Simulation summary

La2Cu3Sn (Fmmm, orthorhombic)
functional: r²SCAN
imaginary dielectric function ε2 (interband only) at 0.5 eV: 71
imaginary dielectric function ε2 (interband only) at 0.75 eV: 53
imaginary dielectric function ε2 (interband only) at 1 eV: 38
imaginary dielectric function ε2 (interband only) at 1.25 eV: 22
imaginary dielectric function ε2 (interband only) at 1.5 eV: 18
imaginary dielectric function ε2 (interband only) at 2 eV: 14

C10H24N2O4 (C2/m)
functional: rVV10
remark: doubtful
effective mass of electrons: 4.31 m0

Rb2MnF5 (P4/mmm, tetragonal)
functional: r²SCAN+U
per-atom electron population of the occupied Rb(4p) states: 6.0
DOS-weighted average of E − E_VBM over occupied Rb 4p states: -9.15 eV
per-atom electron population of the occupied Mn(3d) states: 4.8
DOS-weighted average of E − E_VBM over occupied Mn 3d states: -3.51 eV
per-atom electron population of the occupied F(2p) states: 5.7
DOS-weighted average of E − E_VBM over occupied F 2p states: -3.52 eV

Ta3Mo8 (C2/m, monoclinic)
functional: r²SCAN
elastic stiffness C46: -27.3 GPa

Pt8PdAl2 (C2/m, monoclinic)
functional: WC
mean density of states in a window of roughly ±0.4 eV centred on EF: 0.727 states/eV per atom

Ba2NiTe3O12 (R-3m, rhombohedral)
functional: r²SCAN+U
net spin moment: 0.0 Bohr magnetons per atom

W2Ti3C5 (P-6m2, hexagonal)
functional: HSE06
mean density of states in a window of roughly ±0.2 eV centred on EF: 0.322 states/eV per atom
spin polarisation near the Fermi level: 48.42 %
largest single-site spin moment (m_max): 0.213 μB

Ru4Al3B2 (P4/mmm, tetragonal), mobile electrons
functional: HSE06 with spin–orbit coupling
Seebeck coefficient at 300 K and a carrier concentration of 1e+18 cm⁻³: -1 μV/K
Seebeck coefficient at 300 K and a carrier concentration of 1e+19 cm⁻³: -1 μV/K
Seebeck coefficient at 300 K and a carrier concentration of 1e+20 cm⁻³: -1 μV/K
Seebeck coefficient at 300 K and a carrier concentration of 1e+21 cm⁻³: -2 μV/K